Simulation summary

With r²SCAN, we obtain for ZnPt2LaSi2 (P-3m1) a volume per atom of 18 Å^3/atom.
With r²SCAN, we obtain for ilmenite-type magnesium metagermanate (R-3) a crystal density of 4.96 g cm⁻³, an energy above the convex hull of competing phases of 9 meV per atom and an atomization energy per atom of 5.16 eV/atom. Measurements on MgGeO3 (R-3) find a density of 4.97 g/cm³ (ilmenite).
With r²SCAN, we obtain for Ni4La4Ge2AsP (Imm2) (under uniaxial strain of +2.4% in the [010] direction) an electronic DOS in a window of about ±0.4 eV centered on the Fermi energy of 0.665 states/eV per atom, an energy relative to the unstrained structure of 3.754 meV per atom and a tension-positive uniaxial stress of 2.481 GPa.
With r²SCAN+rVV10, we obtain for C8H8BrNO (P-1) a nitrogen 2p occupation number per atom of 3.2, a centroid of the occupied N 2p PDOS (E_VBM = 0) of -4.21 eV, a bromine 4p occupation number per atom of 5.0 and a centroid of the occupied Br 4p PDOS (E_VBM = 0) of -2.41 eV.
Calculations on Sn2SrGeBr8 (P2/m) with r²SCAN+rVV10 yield an electric field gradient Vzz at Ge of -0.80 ×10²¹ V/m², a Ge-site field-gradient asymmetry parameter of 0.24, a magnitude of CQ(Ge) of 3.78 MHz and a position of the highest-frequency peak in the germanium NQR spectrum of 0.627 MHz.
With r²SCAN+rVV10 with HSE06 band edges, we obtain for Er on the Ba site in Al2BaTe4 (P4/nbm) (remark: 4f levels left out) an E(+/0) - E_VBM of 2.20 eV and an E_CBM - E(+/0) of 0.05 eV.
With GGA-PBEsol, we obtain for SnCaP2 (I-42d) (remark: doubtful) an orientationally averaged electronic relative permittivity εr,∞ of 10.07 and an isotropically averaged refractive index n(λ → ∞) of 3.174.
Calculations on La4PdAl12 (Im-3m) with r²SCAN yield a C11 of 147 GPa, a C12 of 39.9 GPa and a C44 of 62.9 GPa.